Computed values

MgTe (F-43m)
functional: r2SCAN meta-GGA
volume of the conventional unit cell: 269.5 Å³
number of formula units Z: 4
volume per atom: 33.69 Å³

tetragonal Nb-Ir-Co compound NbIrCo₆ (P4/mmm, No. 123)
functional: DFT (PBEsol)
cell volume V (Z = 1): 91.11 Å³

Ru3Ir (P-3m1)
functional: r2SCAN meta-GGA
cell volume V: 109.9 Å³
number of formula units Z: 2

carlinite (Tl₂S)
functional: RPBE
cell volume (hexagonal axes): 3884 Å³
number of formula units Z: 27

V6IrGe (Pm-3)
functional: HISS
unit cell volume: 104.3 Å³
number of atoms in the cell: 8

PbHgO2 (C2/c)
functional: r2SCAN meta-GGA
unit cell volume (16 atoms): 337.3 Å³

orthorhombic Mo-Al compound MoAl (Cmmm, No. 65)
functional: r2SCAN meta-GGA
unit cell volume (4 atoms): 60.52 Å³

Co3Al (Fm-3m)
functional: r2SCAN+rVV10
cell volume (16 atoms): 179.4 Å³
volume per atom: 11.21 Å³

tetragonal Y₃Si₂ (yttrium silicide) (P4/mbm, No. 127)
functional: DFT-LDA
unit cell volume: 223.5 Å³
number of formula units Z: 2

orthorhombic Mn₃Te₄ (manganese telluride) (Cmmm, No. 65)
functional: r2SCAN meta-GGA
cell volume V (14 atoms): 372.0 Å³

trigonal B₆P₂AsSb₃ (P3m1, No. 156)
functional: DFT-LDA
cell volume: 177.5 Å³
number of formula units Z: 1
volume per atom: 14.79 Å³

orthorhombic CrVO₃ (chromium vanadium oxide) (Pnma, No. 62)
functional: r2SCAN+U
unit-cell volume (Z = 4): 192.2 Å³
volume per atom: 9.610 Å³

tetragonal LuNiSi (lutetium nickel silicide) (I4₁md, No. 109)
functional: HSE06 hybrid DFT
cell volume (12 atoms): 207.0 Å³
volume per atom: 17.25 Å³

Sn3GeO8 (C2/m)
functional: r2SCAN meta-GGA
cell volume V: 272.4 Å³
number of formula units Z: 2

Ti2WRu (Fm-3m)
functional: DFT-LDA
conventional cell volume (Z = 4): 229.8 Å³

MgSc6Cu5 (Cmmm)
functional: DFT (PBEsol)
volume of the unit cell (24 atoms): 416.2 Å³
volume per atom: 17.34 Å³